Simulation summary

According to r2SCAN+rVV10, In3AlO6 in Ia-3 has a unit cell volume (80 atoms) of 946.4 Å³.